Simulation summary

compound	symmetry	method	result
indium niobate	Cmcm, No. 63	DFT-r2SCAN	quadrupole coupling size (Nb) 31.9 MHz; highest NQR line (Nb) 5.15 MHz
CuPt₄Mo	C2/m, No. 12	DFT-r2SCAN	quadrupole coupling size (Cu) 2.80 MHz; highest NQR line (Cu) 1.41 MHz
C₁₁H₁₄ClNO	P1̄, No. 2	r2SCAN+rVV10	quadrupole coupling size (N) 3.62 MHz; highest NQR line (N) 2.95 MHz; field gradient Vzz (Cl) 34.7 ×10²¹ V/m²; field gradient's asymmetry (Cl) 0.13; quadrupole coupling size (Cl) 68.5 MHz; highest NQR line (Cl) 34.3 MHz
WCrZn₂O₆	P2₁/c, No. 14	r2SCAN+U	quadrupole coupling size (Cr) 9.90 MHz; highest NQR line (Cr) 5.31 MHz; field gradient Vzz (W) 21.6 ×10²¹ V/m²; field gradient's asymmetry (W) 0.94
BiSrBa₃O₆	R3̄, No. 148	DFT-r2SCAN	quadrupole coupling size (Sr) 77.5 MHz; highest NQR line (Sr) 12.9 MHz
Cu₂EuSi₂	I4/mmm, No. 139	DFT-r2SCAN	quadrupole coupling size (Cu) 5.31 MHz; highest NQR line (Cu) 2.66 MHz; field gradient Vzz (Si) 1.70 ×10²¹ V/m²; field gradient's asymmetry (Si) 0.02
Zr4ZnAlN2	P-6m2	DFT-r2SCAN	quadrupole coupling size (Al) 17.9 MHz; highest NQR line (Al) 5.36 MHz; field gradient Vzz (N) -0.26 ×10²¹ V/m²; field gradient's asymmetry (N) 0.00; quadrupole coupling size (N) 0.129 MHz; highest NQR line (N) 0.096 MHz
PdIr₃Sc₄	P4/mmm, No. 123	DFT-r2SCAN	quadrupole coupling size (Pd) 27.1 MHz; highest NQR line (Pd) 8.13 MHz
TiLi₂Rb₃F₉	P3̄m1, No. 164	DFT-r2SCAN	quadrupole coupling size (Ti) 0.804 MHz; highest NQR line (Ti) 0.172 MHz
K2BaPu2O7	I4/mmm	r2SCAN+U	quadrupole coupling size (Ba) 8.30 MHz; highest NQR line (Ba) 4.16 MHz
TiV6Mo2	C2/m	DFT-r2SCAN	quadrupole coupling size (Mo) 0.955 MHz; highest NQR line (Mo) 0.259 MHz
Nb₂LaN₄	Cmcm, No. 63	DFT-r2SCAN	quadrupole coupling size (Nb) 72.7 MHz; highest NQR line (Nb) 12.1 MHz
C₁₀H₈CaO₁₁Zn	P2/c, No. 13	r2SCAN+rVV10	quadrupole coupling size (Zn) 3.27 MHz; highest NQR line (Zn) 0.930 MHz
AlZn₃Hf₂	P6₃/mmc, No. 194	DFT-r2SCAN	quadrupole coupling size (Zn) 10.5 MHz; highest NQR line (Zn) 3.12 MHz; field gradient Vzz (Al) 1.47 ×10²¹ V/m²; field gradient's asymmetry (Al) 0.00; quadrupole coupling size (Al) 5.20 MHz; highest NQR line (Al) 1.56 MHz
SrRuGe3	P63/mmc	DFT-r2SCAN	quadrupole coupling size (Ru) 50.5 MHz; highest NQR line (Ru) 15.2 MHz; field gradient Vzz (Ge) -2.76 ×10²¹ V/m²; field gradient's asymmetry (Ge) 0.43; quadrupole coupling size (Ge) 13.1 MHz; highest NQR line (Ge) 2.14 MHz
cobalt(II) sulfide	P4/nmm, No. 129	r2SCAN+rVV10	quadrupole coupling size (S) 4.11 MHz; highest NQR line (S) 2.06 MHz
CoMnCaC₂	I4̄m2, No. 119	DFT-r2SCAN	quadrupole coupling size (Mn) 52.4 MHz; highest NQR line (Mn) 15.7 MHz; field gradient Vzz (Co) 1.54 ×10²¹ V/m²; field gradient's asymmetry (Co) 0.00; quadrupole coupling size (Co) 15.7 MHz; highest NQR line (Co) 3.36 MHz
magnesium manganite	I4₁/amd, No. 141	r2SCAN+U	quadrupole coupling size (Mn) 13.4 MHz; highest NQR line (Mn) 3.61 MHz; field gradient Vzz (O) -2.79 ×10²¹ V/m²; field gradient's asymmetry (O) 0.65; quadrupole coupling size (O) 1.73 MHz; highest NQR line (O) 0.484 MHz
K2HfCl2F4	C2/m	DFT-r2SCAN	quadrupole coupling size (Hf) 3324 MHz; highest NQR line (Hf) 703 MHz; field gradient Vzz (Cl) 6.88 ×10²¹ V/m²; field gradient's asymmetry (Cl) 0.06; quadrupole coupling size (Cl) 13.6 MHz; highest NQR line (Cl) 6.80 MHz
TiPdTe₂	P2₁/c, No. 14	r2SCAN+rVV10	quadrupole coupling size (Ti) 20.2 MHz; highest NQR line (Ti) 3.95 MHz
PtCoVTa	Pmmm, No. 47	DFT-r2SCAN	quadrupole coupling size (V) 2.33 MHz; highest NQR line (V) 0.498 MHz; field gradient Vzz (Co) 1.12 ×10²¹ V/m²; field gradient's asymmetry (Co) 0.96; quadrupole coupling size (Co) 11.3 MHz; highest NQR line (Co) 2.19 MHz
CoNdGe	P4/nmm, No. 129	DFT-r2SCAN	quadrupole coupling size (Ge) 5.51 MHz; highest NQR line (Ge) 0.881 MHz
NiRbCsI₄	P2₁/m, No. 11	r2SCAN+U+rVV10	quadrupole coupling size (Rb) 6.21 MHz; highest NQR line (Rb) 3.52 MHz; field gradient Vzz (Ni) 3.77 ×10²¹ V/m²; field gradient's asymmetry (Ni) 0.32; quadrupole coupling size (Ni) 14.8 MHz; highest NQR line (Ni) 7.51 MHz
Bi₂HgCaBa	Cmc2₁, No. 36	r2SCAN+rVV10	quadrupole coupling size (Ca) 0.971 MHz; highest NQR line (Ca) 0.206 MHz
C10H6BrN3S	P-1	r2SCAN+rVV10	quadrupole coupling size (Br) 595 MHz; highest NQR line (Br) 298 MHz
Nb₂LaCs₃O₈	P3̄m1, No. 164	DFT-r2SCAN	quadrupole coupling size (Nb) 8.15 MHz; highest NQR line (Nb) 1.36 MHz
MoTaN	P4/nmm, No. 129	DFT-r2SCAN	quadrupole coupling size (Mo) 2.80 MHz; highest NQR line (Mo) 0.840 MHz; field gradient Vzz (N) 0.90 ×10²¹ V/m²; field gradient's asymmetry (N) 0.00; quadrupole coupling size (N) 0.443 MHz; highest NQR line (N) 0.333 MHz
InGa2I3	I4/mmm	r2SCAN+rVV10	quadrupole coupling size (Ga) 5.11 MHz; highest NQR line (Ga) 2.55 MHz
TaLaN₃	C2/m, No. 12	DFT-r2SCAN	quadrupole coupling size (Ta) 972 MHz; highest NQR line (Ta) 206 MHz
CdLaKO₃	P2₁/m, No. 11	DFT-r2SCAN	quadrupole coupling size (La) 68.7 MHz; highest NQR line (La) 14.7 MHz; field gradient Vzz (Cd) 5.30 ×10²¹ V/m²; field gradient's asymmetry (Cd) 0.25
CoCuSe₆	P1̄, No. 2	DFT-r2SCAN	quadrupole coupling size (Co) 22.3 MHz; highest NQR line (Co) 4.54 MHz
NiHoGe	Pnma, No. 62	DFT-r2SCAN	quadrupole coupling size (Ge) 31.2 MHz; highest NQR line (Ge) 5.17 MHz